DFT results

| crystal | symmetry | system | functional | maximum distance from Ge to its first-shell neighbors [Å] | strain averaged over the two transverse directions [%] |
|---|---|---|---|---|---|
| Cl16Ge3Sn3 | #1 | uniaxial strain ε = +4.5% along [100] | r²SCAN+rVV10 | 2.505 | -0.729 |